rhombohedral ZnAlPS in R3m, rhombohedral | r2SCAN | conventional cell volume (hexagonal axes): 240.2 Å³ | number of atoms in the cell: 12